Simulation summary

Within r2SCAN+rVV10, C11H9ClN2 [P-1] is found to have a bulk modulus divided by modulus of rigidity of 2.12, a longitudinal sound velocity of 3.66 km/s, a transverse elastic wave velocity v_t of 1.97 km/s, a v_m of 2.20 km/s, a Debye temperature of 306 K and a κ_ph,min of 0.92 W/m·K.

B3La2Na3O9 [Amm2] was studied in r2SCAN meta-GGA, where its electron Fröhlich parameter α_e equals 3.22, its binding energy of the electron polaron equals 179 meV, its electron polaron effective mass equals 1.2 m_0 and its effective LO phonon energy ħω_LO equals 53 meV.

Within r2SCAN+rVV10, Cd(SH)2 [P-1] is found to have a V_zz(Cd) of 5.25 ×10²¹ V/m² and an EFG asymmetry parameter η at the Cd site of 0.46.

Within HSE06 hybrid DFT, KEu(NH2)4 [C2/c] is found to have a calculated minimum direct band gap of 2.50 eV.

Within r2SCAN meta-GGA, Ag2EuF2SrTe2 [P4mm] is found to have a Te 5s electron count per atom (filled states) of 1.8, an occupied Te 5s band centre relative to the VBM of -12.29 eV, a Te 5p electron count per atom (filled states) of 4.9, an occupied Te 5p band centre relative to the VBM of -3.61 eV, a F 2p electron count per atom (filled states) of 5.7 and an occupied F 2p band centre relative to the VBM of -7.23 eV.

Within r2SCAN+SOC, BaNiZn2 [R3m] is found to have a mean atomic volume of 22.5 Å^3/atom.

AgGaHg2S4 [I-4] was studied in r2SCAN meta-GGA, where its bulk modulus B equals 63 GPa.

Within r2SCAN meta-GGA, LiAlSe2 (lithium aluminum diselenide) [Pna21] (600 K) is found to have a median phonon MFP for thermal transport of 73 nm, a median heat-carrier speed of 2.2 km/s and a median τ of heat-carrying phonons of 29 ps.

AgRh3Sn4Sr2 [P-4m2] was studied in r2SCAN meta-GGA, where its DOS at E_F with SOC equals 0.58 per eV per atom.

Within r2SCAN meta-GGA, LaY5In3 [P63/mcm] is found to have an In 5s electron count per atom (filled states) of 1.2, a centroid of the occupied In 5s PDOS (E_F = 0) of -5.59 eV, an In 5p electron count per atom (filled states) of 2.6 and a centroid of the occupied In 5p PDOS (E_F = 0) of -1.55 eV.

Holes in SrCrO4 (strontium chromate(VI)) [I41/a] was studied in HSE06 + spin-orbit coupling, where its absolute Seebeck coefficient S(T = 600 K) at doping level N = 1e+18 cm⁻³ equals 814 μV/K, its absolute Seebeck coefficient S(T = 600 K) at doping level N = 1e+19 cm⁻³ equals 616 μV/K, its absolute Seebeck coefficient S(T = 600 K) at doping level N = 1e+20 cm⁻³ equals 418 μV/K and its absolute Seebeck coefficient S(T = 600 K) at doping level N = 1e+21 cm⁻³ equals 223 μV/K.

Within r2SCAN meta-GGA, GeSi [P-3m1] (300 K) is found to have a κ_L along a of 73 W/m·K, a κ_L along b of 73 W/m·K and a phonon thermal conductivity parallel to c of 52 W/m·K.

Ni(111) in contact with Ti-terminated orthorhombic perovskite-type CaTiO3(010) was studied in r2SCAN+rVV10 (remark: this method failed a lab check: a work of adhesion's change between two substrates), where its W_sep equals 1.65 J m⁻², its W_adh (upper limit 2 × metal surface energy) equals 1.65 J m⁻² and its Young contact angle θ_Y equals 109 degrees.

Within r2SCAN meta-GGA, Ba3MgTa2O9 (barium magnesium tantalum oxide) [P63/mmc] (temperature: 300) is found to have a κ_L along the highest-κ direction at 300 K (r2SCAN, BTE) of 3.20 W/m·K, an isotope-pure κ_ph at T = 300 K, averaged over directions (BTE, r2SCAN) of 3.24 W/m·K, a r2SCAN BTE 4ph share of heat-carrying phonon scattering at T = 300 K of 10.3 %, a Λ_50 at 300 K (phonon BTE, r2SCAN) of 21.3 nm, a lattice thermal conductivity along the a axis at 300 K from the Boltzmann transport equation with r2SCAN of 3.20 W/m·K and a lattice thermal cond. κ_latt ∥ b (T = 300 K, r2SCAN, Boltzmann eq.) of 3.20 W/m·K.

Ag6Au5Ga [Immm] was studied in r2SCAN meta-GGA, where its V_zz(Ga) equals 2.26 ×10²¹ V/m², its EFG asymmetry parameter η at the Ga site equals 0.14, its abs(C_Q) for Ga equals 9.33 MHz and its highest pure quadrupole resonance frequency of gallium equals 4.68 MHz.

Conduction-band electrons in GeO8Ti3 [C222] was studied in HSE06 + spin-orbit coupling, where its absolute Seebeck coefficient S(T = 900 K) at doping level N = 1e+18 cm⁻³ equals -694 μV/K, its absolute Seebeck coefficient S(T = 900 K) at doping level N = 1e+19 cm⁻³ equals -495 μV/K, its absolute Seebeck coefficient S(T = 900 K) at doping level N = 1e+20 cm⁻³ equals -298 μV/K and its absolute Seebeck coefficient S(T = 900 K) at doping level N = 1e+21 cm⁻³ equals -114 μV/K.